Calculated properties

[PBEsol+SOC] ZrNbC2 (P-3m1): density of states within about 0.4 eV of the Fermi level = 0.290 states/eV per atom
[GGA-PBEsol] NiCu2Ru6 (Immm): density of states within about 0.4 eV of the Fermi level = 0.858 states/eV per atom, energy of mixing from NiCu8 and NiRu8 in the I4/mmm structure = 55.67 meV/atom